DFT results

At the r2SCAN level, NiSi3 (I-4m2) (no spin) shows a volume of 15.3 Å³ per atom.

According to r2SCAN, La2ZnCdSi2 (No. 5) has a volume of 23.8 Å³ per atom.

At the r2SCAN level, Ti5SiB2 (I4/mcm) shows a volume of 13.4 Å³ per atom.

At the r2SCAN+U level, Ba2Cu(AsO4)2 (C2/m) shows a volume of 17.3 Å³ per atom.

At the r2SCAN level, Ca2Pd3Ga4Si (No. 115) shows a volume of 18.6 Å³ per atom.

According to r2SCAN, Ta3W2Nb3 (No. 44) (at 12 GPa) has a volume of 16.6 Å³ per atom.

At the r2SCAN+rVV10 level, ZrP2O6F2 (P-3m1) shows a volume of 13.4 Å³ per atom.

According to r2SCAN, V2GaC (No. 166) has a volume of 11.9 Å³ per atom.